First-principles data

Si4CSn3 [Pm] by AM05 → unit cell volume (8 atoms) 184.6 Å³
H2I4LaSc [No. 12] by r²SCAN+D3(BJ) → unit cell volume 862.1 Å³, number of atoms in the cell 32
F6RhSb [No. 148] by DFT-PBEsol → unit cell volume (hexagonal axes, 24 atoms) 362.0 Å³, volume per atom 15.08 Å³
GePt4Si3 [No. 6] by DFT-PBE → volume of the conventional unit cell 126.0 Å³, number of formula units Z 1
ordered Hg0.5Mg0.5S0.75Se0.25 [No. 156] by AM05 → unit cell volume 200.9 Å³, number of atoms in the cell 8
Ti2ZnIn [P4/mmm] by DFT-PBEsol → unit cell volume (4 atoms) 66.52 Å³, volume per atom 16.63 Å³
AlGaInP3 [No. 156] by DFT-PBE → volume of the unit cell (6 atoms) 136.5 Å³
Al3AsGaP3 [No. 160] by vdW-DF3-opt1 → unit-cell volume (hexagonal axes) 507.5 Å³, number of formula units Z 3, volume per atom 21.15 Å³